DFT results

Ru(Si) solid solution | r2SCAN | slope of SFE versus solute concentration -31.349 mJ/m² per at.% | solute-free stacking fault energy 702.062 mJ/m² | solute misfit volume -1.008 Å^3